Simulation summary

chalcopyrite CdGeAs₂; PBE; unit cell volume: 421.1 Å³; number of atoms in the cell: 16
orthorhombic YMnScS₄ [No. 74]; r2SCAN; cell volume (28 atoms): 638.1 Å³; volume per atom: 22.79 Å³
monoclinic C₂₁H₁₂OS₂ [No. 13]; r²SCAN+D3(BJ); unit cell volume (Z = 2): 737.5 Å³
cubic SrPbRu₂O₆ [No. 225]; PBE; cell volume: 503.3 Å³; number of atoms in the cell: 40; volume per atom: 12.58 Å³